Computed values

Na2Cu2Mn3O10 (space group C2/m) / r²SCAN+U (remark: the magnetic order is undecided) / total magnetic moment per formula unit: 5.00 μB
LaMgGa3O7 (space group Cmm2) / DFT-r2SCAN / total magnetic moment per formula unit: 0.00 μB
Cs3GaWO6 (space group P2/m) / DFT-r2SCAN / total magnetic moment per formula unit: 0.00 μB
La4ZnNi3O10 (space group P-1) / DFT-r2SCAN (remark: another spin order may be lower) / total magnetic moment per formula unit: 4.00 μB
Sc3As2 (space group Pnma) / DFT-r2SCAN / total magnetic moment per formula unit: 0.83 μB
Sc4AsSe3 (space group I4/mmm) / DFT-r2SCAN / total magnetic moment per formula unit: 0.00 μB
Na2SnS3 (space group Cc) / DFT-r2SCAN / total magnetic moment per formula unit: 0.00 μB
Co5Ge2Bi (space group P63/mmc) / r²SCAN+rVV10 (remark: the magnetic order is undecided) / total magnetic moment per formula unit: 6.06 μB